First-principles data

Formula; Method; Normal stiffness [GPa/nm]; Tangential stiffness [GPa/nm]; Interlayer gap between outermost atomic planes [Å]
GaSnTe in bilayer form; r²SCAN+rVV10; 34.6; 10.6; 3.429
bilayer CoNiS4; r²SCAN+rVV10; 239; 50.5; 2.22